Simulation summary

Task: estimate the HSE06+D3 result for B15PN16 (#186).
Answer: formation energy from the elements -1.24 eV atom⁻¹

Task: estimate the r²SCAN+rVV10 result for RbAg2YCl6 (#146).
Answer: electron effective mass for density of states calculations 0.44 mₑ, effective density of states in the conduction band at room temperature 7.2e+18 per cm³, energy of the next conduction band above the lowest one 0.99 eV, m_h* 1.8 mₑ, valence-band density-of-states effective mass 7.2 mₑ and valence-band effective DOS at room temperature 4.9e+20 per cm³

Q: What does DFT-r2SCAN give for Mg2Si2As3P (C2)?
A: The elastic modulus c11 is 110 GPa, the elastic modulus c12 is 54.5 GPa, the elastic modulus c13 is 35.3 GPa, the elastic modulus c22 is 112 GPa, the elastic modulus c23 is 50.2 GPa and the elastic modulus c33 is 124 GPa.

Q: What does DFT-r2SCAN give for zinc-blende BeS (F-43m) (+0.75% biaxial strain in the (110) plane)?
A: The calculated direct gap E_g,dir is 6.141 eV.

Q: What does DFT-r2SCAN give for CaYCuSe3 (#11)?
A: The EFG V_zz (Ca) is -1.09 ×10²¹ V/m², the EFG asymmetry parameter η at the Ca site is 0.99, the absolute value of the nuclear quadrupole coupling constant of calcium is 1.07 MHz, the Ca NQR frequency ν_NQR (highest line) is 0.206 MHz, the EFG V_zz (Y) is -0.82 ×10²¹ V/m² and the EFG asymmetry parameter η at the Y site is 0.15.

Q: What does r²SCAN+rVV10 give for Na2NdPmTe4 (#10)?
A: The shortest Pm–Te bond length is 3.16 Å, the shortest Nd–Te bond length is 3.17 Å and the shortest Na–Te bond length is 3.22 Å.

Q: What does DFT-PBEsol give for Ca2PF (#59) (remark: doubtful)?
A: The static dielectric constant is 14.8.

Task: estimate the DFT-r2SCAN result for PbCeN (#129).
Answer: shortest Ce–N bond length 2.29 Å and nearest-neighbour Pb–Pb distance 3.20 Å